Computed values

LaRhAgGa2 (space group P4/nmm) was studied in r2SCAN, where its E above hull equals 49 meV per atom, its cohesive energy E_c equals 4.23 eV atom⁻¹, its Fermi-level density of states equals 0.51 per eV per atom, its unenhanced Sommerfeld coefficient γ equals 6.00 mJ/(mol K²) and its D_calc equals 8.11 g/cm3.
CoNiB (space group Fmmm, orthorhombic) was studied in r2SCAN, where its E above hull equals 20 meV per atom, its cohesive energy E_c equals 5.41 eV atom⁻¹, its Fermi-level density of states equals 0.54 per eV per atom, its unenhanced Sommerfeld coefficient γ equals 3.81 mJ/(mol K²) and its D_calc equals 8.28 g/cm3.